Pb3 Se1 Te2 (001) (P4/nmm, tetragonal), t_film = 18.8 Å by PBEsol -> conduction band minimum below the vacuum level 3.93 eV
Ca6 Mo1 O8 (110) (I4/mmm, tetragonal), O termination above Ca4O2, from the bulk band edges by HSE06 -> conduction band minimum below the vacuum level 1.06 eV
AgInSeS (Cc), (110) surface, ending in S over In, S and In, from the bulk band edges by r²SCAN+rVV10 -> conduction band minimum below the vacuum level 5.36 eV
Ca1 Fe1 La1 O6 Sb1 (100) (P1, triclinic), 2 O termination above O, from the bulk band edges by r²SCAN+U -> conduction band minimum below the vacuum level 2.35 eV